DFT results

We ran DFT (r2SCAN) on intermetallic Sc₄MgRh₃ (#123) and found that its bulk modulus is 113 GPa.